Simulation summary

We ran r2SCAN meta-GGA on BaSr2Re2O9 (space group R-3m, rhombohedral) and found that its sizes of spin moments (with spin-orbit coupling, Re) is 0.00 μB.

We ran r2SCAN meta-GGA on the (110) surface of chalcopyrite AgAlTe2 and found that its surface energy is 0.32 J/m².

When BC6N (space group Cc, monoclinic) (nonmagnetic calculation) is calculated with r2SCAN meta-GGA, the density is 2.17 g/cm³ and the cohesive energy is 7.38 eV/atom.

We ran r2SCAN meta-GGA on MnFe3AuN4 (space group R3m, rhombohedral) and found that its largest atomic moment is 3.08 μB, its magnetisation is 0.00 T and its size of the spin polarisation at Fermi level is 0.00 %.

When Y2VNi9 (space group P4/mmm, tetragonal) is calculated with r2SCAN meta-GGA, the mean Bader basin volume (Y) is 12.7 Å³, the mean Bader basin volume (V) is 9.3 Å³ and the mean Bader basin volume (Ni) is 13.3 Å³.

We ran r2SCAN meta-GGA on the (010) surface of CaAu4Si2 (space group Cmmm, orthorhombic) (terminated by 2 Au, with Si beneath) and found that its surface energy is 0.74 J/m².

When BaLa5Te6 (space group C2/m, monoclinic) is calculated with r²SCAN+rVV10, the volume is 34.9 Å³ per atom.

When CaP3 (space group C2/m, monoclinic) is calculated with r2SCAN meta-GGA, the electron density of states mass is 0.44 m_e, the effective density of conduction states at 300 K is 7.2e+18 per cm³, the distance to the next conduction band is 0.52 eV, the hole mass is 0.51 m_e, the hole density of states mass is 0.92 m_e and the effective density of valence states at 300 K is 2.2e+19 per cm³.

When Mn2Ga3 (space group Cmmm) is calculated with r2SCAN meta-GGA, the net magnetic moment is 0.00 μB per atom.

We ran HSE06 + spin-orbit coupling on an InAs0.4375P0.5625/In0.8125Ga0.1875As heterostructure, strained to InP (001) and found that its electron barrier from the first layer into the second is -0.225 eV, its hole barrier from the first layer into the second is -0.250 eV, its theoretical first layer's gap is 0.896 eV and its theoretical second layer's gap is 0.421 eV.

We ran PET-OMat-S (machine-learned potential) on VGeO4 (space group I-4, tetragonal) (-1% axial strain in the [001] direction) (remark: without LO-TO splitting) and found that its highest zone-center phonon frequency is 871 cm⁻¹.

When tetragonal Heusler Rh2CoSb is calculated with r²SCAN + spin-orbit coupling, the orbital moments (spins along c, Co) is 0.096 μB, the orbital moments (spins along a, Rh) is -0.001 μB and the orbital moments (spins along a, Co) is 0.070 μB.

When ordered Al2CS0.5Se0.5 (space group I-4, tetragonal) is calculated with TM, the mean electron effective mass is 0.31 electron masses.

We ran vdW-DF-cx on a neutral Au vacancy in Ca2AuAg (space group Fm-3m) (32-atom cell) and found that its density of states within about 0.4 eV of the Fermi level is 0.654 states/eV per atom.

We ran r2SCAN meta-GGA on cuprosklodowskite (CuU2Si2O10(OH)2·6H2O) and found that its energy above hull is 7 meV/atom, its cohesive energy is 4.74 eV/atom, its density is 3.88 g/cm³ and its formation energy with spin-orbit coupling is -1.826 eV/atom. When it is measured, the density is 3.83 g/cm³ (cuprosklodowskite).

We ran mBEEF on Al2Ga2NPAs2 (space group C2, monoclinic) and found that its formation energy is -0.54 eV per atom.

When MoRhPt2 (space group Pmm2, orthorhombic) is calculated with r2SCAN meta-GGA, the mean Bader basin volume (Mo) is 12.6 Å³, the mean Bader basin volume (Rh) is 14.3 Å³ and the mean Bader basin volume (Pt) is 16.2 Å³.

We ran r2SCAN meta-GGA on Pb3Ru3O10 (space group I-4m2, tetragonal) and found that its formation energy is -1.25 eV per atom.

We ran r²SCAN + spin-orbit coupling on Ag2HgSnSe4 (space group Pmn2_1, orthorhombic) (remark: The undoped crystal's own electrons and holes change the coefficient by 10 μV/K or more up to 10¹⁹ per cm³ at 300 K, up to 10²⁰ at 600 K and up to 10²⁰ at 900 K, and the second set's often at heavier doping and lower temperature too. Those values, of which some even have their sign reversed, hang on the gap, and on giving electrons and holes the same relaxation time. r2SCAN usually makes a gap too narrow. HSE06 gives these bands a gap of 0.41 eV) and found that its undoped Seebeck coefficient (c, 300 K) is -89 μV/K, its undoped Seebeck coefficient (c, 600 K) is -86 μV/K and its undoped Seebeck coefficient (c, 900 K) is -81 μV/K.

We ran r2SCAN meta-GGA on Zr5In3Ga (space group P6_3/mcm, hexagonal) and found that its theoretical band gap is 0.00 eV.

When the point defect P_N in γ-Si3N4 (space group Fd-3m, cubic) is calculated with DD-RSH-CAM (remark: further charges may be stable), the transition level above valence band (+4/+1) is 1.64 eV, the transition level below conduction band (+4/+1) is 3.75 eV, the transition level above valence band (+1/0) is 1.98 eV, the transition level below conduction band (+1/0) is 3.41 eV, the transition level above valence band (0/-1) is 4.84 eV and the transition level below conduction band (0/-1) is 0.56 eV.

We ran r²SCAN+D3(BJ)-ATM on Mg3Y2O6 (space group R3m, rhombohedral) and found that its mean electronic relative permittivity is 3.317, its long-wavelength refractive index (mean over directions) is 1.821 and its birefringence (extraordinary less ordinary index) is -0.044.

When ScAg8Zn2 (space group C2/m, monoclinic) is calculated with r2SCAN meta-GGA, the quadrupole coupling size (Zn) is 3.67 MHz and the highest NQR line (Zn) is 1.03 MHz.

When VMo5 (space group Cmmm, orthorhombic) is calculated with DFT (PBEsol), the density of states within about 0.2 eV of the Fermi level is 0.533 states/eV per atom, the Drude plasma energy (mean over directions) is 7.394 eV and the resistivity times mean free path, ρλ (mean over directions) is 7.363 10⁻¹⁶ Ω m².